Calculated properties

compound; symmetry; functional; average Bader volume per Ag atom [Å³]; average Bader volume per In atom [Å³]; average Bader volume per Sn atom [Å³]
monoclinic AgIn5Sn; No. 15; DFT (r2SCAN); 21.0; 25.9; 28.1